Simulation summary

Crystal, Space group, Case, Theory, Result
La2Ni3, Cmcm, -, r2SCAN, bulk resistivity times mean free path along the axis where the product is largest 44.5 ×10⁻¹⁶ Ω m²
Sc2Ni2O7, "Fd-3m, no. 227", Ni vacancy, r2SCAN with HSE06 band edges, "zero-phonon line energy E_ZPL for capture of a hole by the defect with charge 0 1.01 eV; Franck–Condon relaxation energy on hole trapping by the 0 charge state 0.28 eV; mean phonon energy ħω for hole capture at q = 0 37 meV; lower bound to the Huang-Rhys S factor for hole capture at a centre in charge state 0 7.5; crossing-point barrier for nonradiative multiphonon hole capture by the center in charge state 0 0.47 eV; E_em (radiative h⁺ capture, initial charge 0) 0.73 eV"